Calculated properties

Compound  Space group  Theory  Distance to the next valence band [eV]
BiScO4  P2/c  r²SCAN  0.00
CuZn₂GaTe₄  I4̄2m  r2SCAN+rVV10  0.00
Ag₄TeO₅  I4/m  r²SCAN  0.18
SnAs₂Se₄  R3̄m  r2SCAN+rVV10  0.33
Pb₂SeS  R3̄m  r2SCAN+rVV10  1.52
SrAl₂As₂O₇  R32  r²SCAN  0.00
Rb2PtI2Br4  I4/mmm  r2SCAN+rVV10  0.00
SrSi₂O₅  Cmce  r²SCAN  0.00
potassium metaarsenate (KAsO₃)  Pbcn  r²SCAN  0.00
RaSrMgWO₆  F4̄3m  r²SCAN  0.00
Pb3Se2I2  C2/m  r2SCAN+rVV10  0.59
LaNbPt₂Sn₂  Pmn2₁  r²SCAN  0.15
KAg₃HfS₄  P4̄3m  r2SCAN+rVV10  0.00
Mg2Pt3O8  R-3m  r²SCAN  0.18
Rb2CeTe3  C2/m  r2SCAN+rVV10  0.00
Ag₂GeSiSe₄  Pmn2₁  r2SCAN+rVV10  0.00